- LiAg3 (I4/mmm): DFT-r2SCAN unit cell volume 132.6 Å³, number of formula units Z 2, volume per atom 16.57 Å³
- CoPdGeSi (P2₁, no. 4): DFT-PBEsol cell volume 103.9 Å³, number of atoms in the cell 8, volume per atom 12.99 Å³
- Ga₆Sn (P4/nbm, no. 125): MACE-MPA-0 (machine-learned potential) unit-cell volume (Z = 2) 286.8 Å³, volume per atom 20.48 Å³
- Ni₃Ga₂Sb₄ (P2₁/m, no. 11): r2SCAN+rVV10 volume of the conventional unit cell 1343 Å³, number of atoms in the cell 72, volume per atom 18.65 Å³
- HfNb₃C₄ (Pm3̄m, no. 221): DFT (LDA) volume of the conventional unit cell (8 atoms) 88.35 Å³
- LaCoIn2Te (P4/mmm): r2SCAN+rVV10 unit-cell volume 125.9 Å³, number of atoms in the cell 5
- In₃PAs₂ (Imm2, no. 44): DFT (LDA) volume of the unit cell (12 atoms) 315.6 Å³, volume per atom 26.30 Å³
- Y₅N₃O₃ (Pmm2, no. 25): DFT-PBEsol volume of the unit cell 216.3 Å³, number of formula units Z 1
- NaCaBi (P4/nmm, no. 129): r2SCAN+rVV10 unit cell volume (Z = 2) 214.4 Å³
- CoMoCl₅ (C222₁, no. 20): r2SCAN+U+rVV10 volume of the unit cell 677.9 Å³, number of formula units Z 4
- Ge₃Si₇ (Imm2, no. 44): GFN1-xTB (tight binding) cell volume V 453.2 Å³, number of formula units Z 2
- Al₂AsSb (P4̄m2, no. 115): DFT (LDA) cell volume V 101.0 Å³, number of formula units Z 1
- RuAl₅ (P2/m, no. 10): DFT-PBEsol cell volume V 89.69 Å³, number of atoms in the cell 6, volume per atom 14.95 Å³
- RbSb2(PO4)(SO4)2 (P-1): DFT-r2SCAN unit cell volume 530.6 Å³, number of formula units Z 2
- YAgTe₂ (P3m1, no. 156): PET-OMAD-S (machine-learned potential) unit-cell volume (4 atoms) 122.1 Å³
- ZrIrHg (Cmcm): DFT (LDA) cell volume V 212.6 Å³, number of atoms in the cell 12
- HoNiBi (F4̄3m, no. 216): DFT-PBEsol volume of the conventional unit cell (Z = 4) 261.9 Å³
- Ni2Tl2Ga (P-3m1): DFT-r2SCAN unit-cell volume (5 atoms) 98.30 Å³, volume per atom 19.66 Å³
- Ga₃P₂As (P3m1, no. 156): DFT-PBEsol volume of the conventional unit cell (6 atoms) 125.7 Å³
- B20 MnSi (P213): HISS (remark: doubtful) unit cell volume (Z = 4) 108.8 Å³
- GaAlSb₂ (P3m1, no. 156): PBE+D3(BJ) cell volume V 117.1 Å³, number of formula units Z 1, volume per atom 29.27 Å³
- Co5Ni4Pt (P1): DFT-r2SCAN volume of the unit cell (Z = 1) 111.8 Å³
- KLa₂NbO₆ (C2/m, no. 12): r2SCAN+rVV10+SOC conventional cell volume 623.8 Å³, number of formula units Z 4
- Ru₃CuAl₄ (Pmmm, no. 47): DFT-PBEsol cell volume 105.3 Å³, number of formula units Z 1